Calculated properties

## KB3SeO7 [P2_1/c, no. 14]
r2SCAN results
field gradient Vzz (K): -1.31 ×10²¹ V/m²
field gradient's asymmetry (K): 0.95
quadrupole coupling size (K): 1.91 MHz
highest NQR line (K): 1.09 MHz
field gradient Vzz (Se): -37.9 ×10²¹ V/m²
field gradient's asymmetry (Se): 0.23

## K5Li2EuF10 [Pnma, no. 62], 300 K
r2SCAN results
frequency below which heat is carried (50%): 45 cm-1
frequency below which heat is carried (90%): 121 cm-1